Simulation summary

## Pd5AuZn4 (P4/mmm)
r2SCAN meta-GGA results
Pd 4d PDOS at E_F (states/eV/Pd atom): 0.13
Au 5d PDOS at E_F (states/eV/Au atom): 0.12
Zn 3d PDOS at E_F (states/eV/Zn atom): 0.006